DFT results

| crystal | space group | case | theory | result |
|---|---|---|---|---|
| CsTiO6I (11-20) surface | P312 | film 5.2 angstroms in thickness | DFT-HSE06 | computed min. direct gap 4.147 eV |
| Fr4MnSb2Cl12 | R-3m | 121Sb nuclear gamma resonance (NGR) spectrum | r²SCAN+rVV10 | isomer shift (IS) at the Sb site relative to InSb -9.23 mm/s; Sb Mössbauer quadrupole coupling constant e²qQ 3.83 mm/s; electric field gradient Vzz at Sb -8.74 ×10²¹ V/m²; EFG asymmetry parameter η at the Sb site 0.02 |
| vanadium tin antimonide VSnSb | Fddd | 119Sn nuclear gamma resonance (NGR) spectrum | DFT-r2SCAN | tin isomer shift referenced to SnO2 or CaSnO3 2.15 mm/s; quadrupole splitting ΔEQ of Sn 1.78 mm/s; electric field gradient Vzz at Sn -21.2 ×10²¹ V/m²; EFG asymmetry parameter η at the Sn site 0.23 |
| MgGa2Te2Se2 | C2 | - | r²SCAN+rVV10 | energy above the ground-state hull 36 meV/atom; cohesive energy 3.35 eV per atom; density ρ 4.80 g cm⁻³; E_form (SOC) -0.731 eV per atom |